First-principles data

Cs<sub>2</sub>RbVOF<sub>5</sub> (I4mm, tetragonal) | r2SCAN+U | net spin moment: 0.1 μB/atom